| Compound | Space group | Functional | Equilibrium volume predicted by a machine-learned interatomic potential [Å³ per atom] | ML-potential energy of formation for structures optimised with the same potential [eV per atom] | Formation energy with respect to competing phases, with relaxations and energies from the same ML interatomic potential [meV atom⁻¹] |
|---|---|---|---|---|---|
| cubic WCu3As4 | P-43m | the learned potential PET-MAD, at its own relaxed structure and not DFT's | 21.02 | 0.117 | 147 |
| monoclinic KNi5Cu3 | P2/c | the learned potential PET-OMat, at its own relaxed structure and not DFT's | 17.45 | 0.036 | 37 |